We ran r2SCAN+rVV10 on the (100) surface of Rb5GeP3 in Pnma (ending in Rb over Rb and P) and found that its computed electronic band gap of the surface is 0.98 eV.

When the (010) face of FeO6Sr2U in P21/c (O termination above O) is calculated with r2SCAN+U, the computed electronic band gap of the surface is 0.89 eV.

We ran r2SCAN+U+rVV10 on the (101) face of CoPO3F·3H2O in P-1 (O termination above FH) and found that its computed electronic band gap of the surface is 3.54 eV.

When the (110) face of AgO8S2Sc in C2/m (O termination above S and O) is calculated with r2SCAN meta-GGA, the computed electronic band gap of the surface is 3.20 eV.